Calculated properties

| formula | symmetry | theory | remark | result |
|---|---|---|---|---|
| B2PAs | Pmc21 | HSE06 | - | unit cell volume 100.2 Å³; number of formula units Z 2 |
| CaIn2Sb | P4/mmm | mBEEF | doubtful: it relaxed to a cell whose proportions differ from the given one's by over 8% | cell volume V 106.8 Å³; number of atoms in the cell 4 |
| cubic HfPbO3 | #221 | AM05 | - | unit cell volume (Z = 1) 69.08 Å³ |
| rhombohedral NiCoGe2Si2 | #166 | r2SCAN | - | cell volume V (hexagonal axes, Z = 3) 247.3 Å³ |
| Li2CdTeI2 | Imm2 | r2SCAN+rVV10 | - | unit cell volume 399.7 Å³; number of formula units Z 2; volume per atom 33.31 Å³ |
| monoclinic Ag3O4 | #14 | r2SCAN | - | cell volume 182.8 Å³; number of atoms in the cell 14 |
| PbBiSe2 | R-3m | r2SCAN | - | volume of the conventional unit cell (hexagonal axes, Z = 3) 344.6 Å³; volume per atom 28.72 Å³ |
| trigonal InAg4Au | #156 | HSE06 | - | cell volume V (Z = 1) 112.0 Å³ |
| tetragonal Au5Y | #123 | r2SCAN | - | unit cell volume (6 atoms) 116.5 Å³ |
| orthorhombic PtZr2Si2 | #71 | r2SCAN | - | unit cell volume (Z = 2) 169.3 Å³; volume per atom 16.93 Å³ |
| KLu2Au3 | P4/mmm | r2SCAN | - | volume of the unit cell (Z = 1) 145.8 Å³ |
| monoclinic RuFeP8 | #5 | r2SCAN | - | conventional cell volume (20 atoms) 305.2 Å³ |
| wurtzite MgS | P63mc | r2SCAN | - | volume of the unit cell 90.72 Å³; number of formula units Z 2 |
| SrPbBr2Cl2 | P-4m2 | r2SCAN | - | unit cell volume (Z = 1) 187.6 Å³ |
| orthorhombic AlB3P4 | #25 | r2SCAN+D3(BJ) | - | volume of the conventional unit cell 143.5 Å³; number of formula units Z 1 |
| TlSe-type InTlSe2 | - | r2SCAN | - | cell volume V 461.6 Å³; number of formula units Z 4 |
| ScAsTe | Pnma | HSE06 | - | conventional cell volume 266.2 Å³; number of atoms in the cell 12 |
| epsilon-Fe | - | r2SCAN | - | volume of the unit cell (2 atoms) 19.72 Å³ |
| orthorhombic GaNi4Hf | #65 | r2SCAN | - | volume of the unit cell (12 atoms) 154.2 Å³ |
| KBaSrPt | P3m1 | r2SCAN+rVV10 | - | unit cell volume 194.1 Å³; number of atoms in the cell 4 |
| cubic NbAlBa2O6 | #225 | SevenNet-0 (machine-learned potential) | - | cell volume V (40 atoms) 527.0 Å³ |
| tetragonal Ga2ZnCaGe | #119 | r2SCAN+rVV10 | - | cell volume (Z = 2) 194.3 Å³ |
| tetragonal Li3AgH8N4 | #82 | PBEsol | - | conventional cell volume 263.8 Å³; number of formula units Z 2 |
| CsCl-type GaCo | - | PBEsol | - | unit-cell volume (Z = 1) 22.90 Å³ |